Computed values

Formula  Symmetry  Functional  r2SCAN first phonon gap ω_top/ω_bottom (no gap = 1)  Vibrational zero-point energy at the r²SCAN level [meV per atom]  Entropy of lattice vibrations at 298 K at the r2SCAN level [J/(mol K)]
α-ThSi2-type LaSi2  I41/amd  r2SCAN, harmonic  1.08  37.7  90.3
C15 YNi2  -  r2SCAN, harmonic  1  29.7  100.8